DFT results

compound & space group & functional & net magnetic moment [μB per atom] \\
\hline
Sc2Mn3Ir & P63/mmc & r2SCAN & 0.41 \\